Computed values

r2SCAN+rVV10 predicts that W(110)/Pt-terminated PtCoO₂(0001) has an interfacial distance of 2.21 Å.
r2SCAN shifted to the HSE06 gap gives tetragonal Nd₂Hf₂O₅S₂ (I4/mmm, tetragonal) a long-wavelength refractive index of 2.19, a high-frequency dielectric constant ε∞ of 4.79, a real part of the complex refractive index at 589 nm of 2.26, an optical birefringence (λ → ∞) of 0.011, a birefringence (λ = 589 nm) of 0.018 and a V-number of 24.
r2SCAN meta-GGA predicts that monoclinic ScNb₂C₂ (C2/c, monoclinic) has an elastic constant C44 of 117 GPa, an elastic constant C55 of 138 GPa, an elastic constant C66 of 70.3 GPa, an elastic constant C15 of 8.4 GPa, an elastic constant C25 of -12.2 GPa and an elastic constant C35 of 19.3 GPa.
r2SCAN0 predicts that tetragonal NaBa₄Al₂B₈O₁₈Br₃ (P4₂nm, tetragonal) has a calculated band gap of 6.00 eV.
PBEsol+SOC predicts that orthorhombic VRhCoNi (Pmmm, orthorhombic) has a D(E) averaged from about 0.2 eV below to about 0.2 eV above EF of 0.623 states/eV per atom, a maximum spin magnetic moment on a single atom of 0.721 Bohr magnetons and a largest magnitude of the atomic orbital moment μL of 0.035 Bohr magnetons.
r2SCAN meta-GGA predicts that La2Ag2SnSi (P3m1) has a real dielectric function ε1(633 nm) of -0.14 and an imaginary permittivity ε″ at 633 nm of 19.
r2SCAN meta-GGA gives cubic NbMn₄Fe (F-43m, cubic) a real dielectric function ε1(633 nm) of 0.89 and an imaginary permittivity ε″ at 633 nm of 34.
GGA-PBEsol gives orthorhombic In₂Al₂NSb₃ (Amm2, orthorhombic) a calculated band gap of 0.00 eV.
r2SCAN with HSE06 band edges gives Te substituting for As (Te(As)) in triclinic PtSi₃As₂ (P1, triclinic) (crystallographic site 1a located at 0.44, 0.69, 0.31) (remark: further charges may be stable) a transition level ε(1+/0) measured from the VBM of 0.75 eV and a transition level ε(1+/0) measured down from the CBM of 0.01 eV.
r2SCAN meta-GGA predicts that monoclinic Mg₂AuZn₆ (C2/m, monoclinic) has an interband contribution to ε2 at 0.5 eV of 95, an interband contribution to ε2 at 0.75 eV of 77, an interband contribution to ε2 at 1 eV of 47, an interband contribution to ε2 at 1.25 eV of 37, an interband contribution to ε2 at 1.5 eV of 32 and an interband contribution to ε2 at 2 eV of 28.
r2SCAN+U gives TaVO4 (P2/c) an antiferromagnetic-to-paramagnetic transition temperature of 20 K, a magnetic ordering temperature in the mean-field approximation of 55 K, a θCW of -47 K, a magnon bandwidth of 15 meV, a maximum magnon velocity of 5.3 km/s and a lowest magnon velocity of 1.6 km/s.
r2SCAN meta-GGA predicts that monoclinic Ba₃SrN₂F₂ (Cm, monoclinic) (remark: signs depend on the cell's orientation) has a lattice contribution to the linear electro-optic coefficient r42 of 13.0 pm/V, a lattice contribution to the linear electro-optic coefficient r33 of -7.26 pm/V, a lattice contribution to the linear electro-optic coefficient r23 of 6.12 pm/V, a lattice contribution to the linear electro-optic coefficient r21 of -5.73 pm/V, a lattice contribution to the linear electro-optic coefficient r62 of -3.83 pm/V and a lattice contribution to the linear electro-optic coefficient r53 of -2.84 pm/V.